BaCa2(PO4)2 (R-3) was studied in HSE, where its electronic contribution to the dielectric constant equals 2.94, its index of refraction equals 1.71, its optical birefringence equals 0.011, its reflectance in the transparent region below the gap equals 0.069 and its α_e equals 15.3 Å³ per formula unit.
Ir2ZnGa2 (P4/mbm, No. 127) was studied in r²SCAN, where its unscreened Drude ħω_p equals 5.32 eV, its lowest unscreened intraband plasma energy over electric-field directions equals 4.70 eV, its energy of the lowest-lying plasmon equals 18.62 eV, its Q_LSP (−ε′/ε″) at 633 nm equals 0.32 and its solar absorptivity of the opaque material equals 42 %.
Within r²SCAN, K2NaFeH6 (C2/c, No. 15) is found to have an average atomic basin volume of potassium from Bader analysis of 19.6 Å³, an average atomic basin volume of sodium from Bader analysis of 10.0 Å³, an average atomic basin volume of iron from Bader analysis of 11.6 Å³ and an average atomic basin volume of hydrogen from Bader analysis of 10.5 Å³.
Within HSE, CaLaCd2Si2 (Imm2) is found to have a calculated E_gap of 0.00 eV.
Within r²SCAN, Zr2Mo2CN3 (Imm2) (+0.5% uniaxial strain along [010]) is found to have a volume per atom of 11.5 Å³ per atom.
Hf3Co (Cmcm, No. 63) was studied in r²SCAN, where its transport spin polarisation P_t (negative for minority spin) equals 0.00 %, its ħω_p (minimum over directions) equals 1.57 eV, its intraband plasma frequency maximised over crystal directions equals 2.50 eV, its resistivity–mean free path product equals 21.1 10⁻¹⁶ Ω m², its minimum ρλ over the transport axes equals 16.1 10⁻¹⁶ Ω m² and its resistivity–mean free path product along the least favorable axis equals 34.0 10⁻¹⁶ Ω m².
Within r²SCAN, ZrWMoO8 (R3, No. 146) is found to have an effective mass of conduction electrons within the a–b plane of 2.2 m₀ and an electron effective mass along c of 7.0 m₀.
Within r²SCAN, Sr2MgAu4Si3 (P-4m2) is found to have a real part of the dielectric constant at a wavelength of 633 nm of -1.1 and an imaginary part of the relative permittivity at 633 nm of 14.
Within r²SCAN, La4GaGe2 (I-42d, No. 122) is found to have a reflectance (λ = 450 nm) of 46 %, a reflectance (λ = 550 nm) of 49 %, a reflectance (λ = 633 nm) of 48 % and a reflectance (λ = 650 nm) of 47 %.
P-type conduction in cristobalite-type BAsO4 was studied in r²SCAN+SOC, where its S (600 K, doping 1e+18 cm⁻³) equals 862 μV/K, its S (600 K, doping 1e+19 cm⁻³) equals 664 μV/K, its S (600 K, doping 1e+20 cm⁻³) equals 466 μV/K and its S (600 K, doping 1e+21 cm⁻³) equals 269 μV/K.
Within r²SCAN, Zr4AuC2As (P-6m2, No. 187) is found to have an As-site V_zz of -4.07 ×10²¹ V/m², an asymmetry parameter of the electric field gradient at As of 0.00, an As quadrupolar coupling constant C_Q (absolute value) of 30.6 MHz and a highest nuclear quadrupole resonance frequency of arsenic of 15.3 MHz.
K2OsBr6 (Fm-3m) (-2% uniaxial strain along [111]) was studied in r²SCAN, where its calculated E_gap equals 0.00 eV.
Ba3Sc2O5Br2 (I4/mmm, No. 139) was studied in HSE, where its calculated E_gap equals 5.24 eV.
Within r²SCAN, B20 NiSi (-2% biaxial strain parallel to (001)) is found to have a lowest zone-center optical phonon frequency (negative if imaginary) of 97.01 1/cm.
Within r²SCAN+rVV10, C2H3BF4LiN (P21/c) is found to have a per-axis rms displacement of Li atoms from equilibrium at 298 K of 0.180 Å, a per-axis rms displacement of B atoms from equilibrium at 298 K of 0.171 Å, a per-axis rms displacement of C atoms from equilibrium at 298 K of 0.186 Å, a per-axis rms displacement of N atoms from equilibrium at 298 K of 0.205 Å, a per-axis rms displacement of H atoms from equilibrium at 298 K of 0.315 Å and a per-axis rms displacement of F atoms from equilibrium at 298 K of 0.216 Å.
Y3AlO (Pm-3m, No. 221) was studied in MACE-MPA-0 (machine-learned potential), where its lowest zone-center optical phonon frequency (negative if imaginary) equals 108.7 1/cm.
Pb2CdSnTe4 (Cccm) (+1.6% uniaxial strain along [100]) was studied in r²SCAN, where its lattice constant a equals 9.161 Å, its length of lattice vector b equals 12.75 Å, its cell parameter along the c axis equals 8.947 Å, its crystal density equals 7.348 g/cm3, its mean nearest-neighbour distance equals 3.142 Å and its distance from tin to the closest atom in its first coordination shell equals 3.147 Å.
Within HSE, Be3Hg2ZnS6 (P3m1, No. 156) is found to have a calculated E_gap of 1.32 eV.
Within GGA-PBEsol, MoAlSi (Fdd2) is found to have a volume per atom of 14.1 Å³ per atom.
amorphous Zr31Nb2O67 was studied in r²SCAN (remark: a learned potential made the glass), where its static relative permittivity ε_r equals 24.567.
Na6CdF12 (R-3, No. 148) was studied in r²SCAN, where its volume per atom equals 14.0 Å³ per atom.
AsTe2 (P21/c, No. 14) was studied in HSE, where its calculated E_gap equals 0.00 eV.
A (100)-oriented surface of TlFe2S3 (P21/m, No. 11) (top layer S, then Tl, from the bulk band edges) was studied in r²SCAN, where its surface electron affinity equals 4.08 eV.
Within r²SCAN, TaRu (Cmmm, No. 65) is found to have a formation enthalpy of -0.38 eV atom⁻¹.
MgSbAsO6 (P-31c, No. 163) (calculated at 300 K) was studied in r²SCAN, where its lattice thermal conductivity κ_L in the a direction equals 15 W/m·K, its lattice thermal conductivity along the b axis equals 15 W/m·K and its c-axis lattice thermal conductivity equals 5.9 W/m·K.
Within HSE, PrNiSi (P4/nmm, No. 129) is found to have a calculated E_gap of 0.00 eV.
La6Zn2In (Immm, No. 71) was studied in r²SCAN, where its ρλ figure of merit along the worst transport axis equals 35.3 ×10⁻¹⁶ Ω m².
SrLa2Zn2Ga2 (R-3m, No. 166) was studied in r²SCAN, where its interband ε_2 at 0.5 eV equals 23, its interband ε_2 at 0.75 eV equals 44, its interband ε_2 at 1 eV equals 34, its interband ε_2 at 1.25 eV equals 28, its interband ε_2 at 1.5 eV equals 28 and its interband ε_2 at 2 eV equals 38.
Within PBEsol+DMFT, MnWV4 (I-4m2, No. 119) is found to have a largest local d moment surviving at long times in the paramagnet of 2.450 μ_B and a largest instantaneous d-shell magnetic moment of 3.054 μ_B.
Within PET-OMat-S (machine-learned potential), a (100)-oriented surface of Pb4SnSe5 (Immm, No. 71) (6.4 Å thick layer) is found to have a surface energy σ of 0.48 J m-2.
Within r²SCAN, Y4PdAg2Ga (R-3m, No. 166) is found to have a 400–700 nm absorption cross section per volume of a sphere in water in the small-particle limit of 22 μm²/μm³ and a 700–1350 nm absorption cross section per volume of a sphere in water in the small-particle limit of 8.6 μm²/μm³.
Within r²SCAN, Ca2LaAg2Al7 (R-3m, No. 166) is found to have a 400–700 nm absorption cross section per volume of a sphere in water in the small-particle limit of 14 μm²/μm³ and a 700–1350 nm absorption cross section per volume of a sphere in water in the small-particle limit of 4.7 μm²/μm³.